First-principles data

When C16 Zr2Ni (I4/mcm) is calculated with r2SCAN meta-GGA, the lowest principal value of ρ_e-ph at 300 K from r2SCAN with any correction for spin-orbit interaction is 78.11 μΩ·cm.
We ran r2SCAN meta-GGA on hexagonal AlCaPd2 (P6_3/mmc) and found that its lowest principal value of ρ_e-ph at 300 K from r2SCAN with any correction for spin-orbit interaction is 7.27 μΩ·cm.
We ran r2SCAN meta-GGA on monoclinic AlN5Sc2Zr2 (C2/m) (spin-orbit: if heavy) and found that its lowest principal value of ρ_e-ph at 300 K from r2SCAN with any correction for spin-orbit interaction is 18.13 μΩ·cm, its ρ_max/ρ_min over directions (r2SCAN, SOC-corrected where applicable) is 1.23, its resistivity due to phonon scattering at 77 K, calculated with Ziman's formula is 1.10 μΩ·cm, its r2SCAN phonon-limited temperature coefficient of resistivity α at 300 K with any correction for spin-orbit coupling is 0.473 % per K, its Drude relaxation time at 300 K (r2SCAN, with any spin-orbit correction) is 9.9 fs and its plasma frequency ω_p (r²SCAN, with any spin-orbit correction) is 5.04 eV.
We ran r2SCAN meta-GGA on LiMgAg6 (Fm-3m) (spin-orbit: if heavy) and found that its lowest principal value of ρ_e-ph at 300 K from r2SCAN with any correction for spin-orbit interaction is 3.41 μΩ·cm, its ρ_max/ρ_min over directions (r2SCAN, SOC-corrected where applicable) is 1.00, its r2SCAN Ziman electron-phonon resistivity at 77 K, SOC-corrected where applicable is 0.62 μΩ·cm, its r2SCAN phonon-limited temperature coefficient of resistivity α at 300 K with any correction for spin-orbit coupling is 0.356 % per K, its Drude relaxation time at 300 K (r2SCAN, with any spin-orbit correction) is 21.5 fs and its plasma frequency ω_p (r²SCAN, with any spin-orbit correction) is 8.18 eV.
When hexagonal AlB2 (P6/mmm) (spin-orbit: if heavy) is calculated with r2SCAN meta-GGA, the lowest principal value of ρ_e-ph at 300 K from r2SCAN with any correction for spin-orbit interaction is 3.55 μΩ·cm, the ρ_max/ρ_min over directions (r2SCAN, SOC-corrected where applicable) is 1.19, the r2SCAN Ziman electron-phonon resistivity at 77 K, SOC-corrected where applicable is 0.12 μΩ·cm, the r2SCAN phonon-limited temperature coefficient of resistivity α at 300 K with any correction for spin-orbit coupling is 0.550 % per K, the Drude relaxation time at 300 K (r2SCAN, with any spin-orbit correction) is 14.6 fs and the plasma frequency ω_p (r²SCAN, with any spin-orbit correction) is 9.19 eV.